PBE predicts that Ir1 O4 Sn1 (space group Cmmm) (remark: other calculations of this phase find no net moment) has a M_tot of 0.53 μB per formula unit.

LDA gives P1 Te1 U1 (space group I4/mmm) (remark: other calculations of this phase find no net moment) a magnetic moment of 1.37 μB/formula unit.

r2SCAN+rVV10 gives Li1 Na1 Pt1 Sb1 (space group F-43m) a net moment per formula unit of 0.00 μB.

r2SCAN+rVV10 predicts that Pd1 Te3 (space group P-3m1) has a net magnetic moment of 0.00 μB per formula unit.

LAK predicts that B4 Ce1 (space group P4/mbm) (remark: in its own antiferromagnetic order) has a M_tot of 0.00 μB per formula unit.

r2SCAN gives Fe2 O12 Se3 (space group P21/c) (remark: not the ground state) a net magnetisation per formula unit of 10.00 μ_B.

r2SCAN predicts that In3 Rh2 Zr3 (space group P-62m) has a magnetic moment of 0.00 μB/formula unit.

HSEsol predicts that Al2 Br5 Te1 Tl1 (space group P-1) has a total magnetic moment per formula unit of 0.00 μB.

r2SCAN+rVV10 predicts that La3 Sn1 (space group Pm-3m) has a total spin moment of 0.61 μB per formula unit.

LDA (VWN) gives Fe2AlB2 (space group Cmmm) a total magnetic moment of 2.40 μB/formula unit.

r2SCAN+U gives Cl6 Li1 Pb1 V1 (space group P312) a magnetic moment of 0.00 μB per formula unit.

r2SCAN predicts that Hf2 Mn1 Mo1 N2 (space group P4mm) (remark: the magnetic order is undecided) has a net magnetic moment of 0.00 μB/formula unit.